Calculated properties

Calculations on amorphous SiO2/largely crystalline HfO2 with a mixed oxide layer of 75% Nb and 25% Sn with r2SCAN (remark: a learned potential made the glass) yield a threshold shift of -0.261 V, an added thickness of 3.213 Å and an energy per cation from its crystalline oxide of 0.179 eV.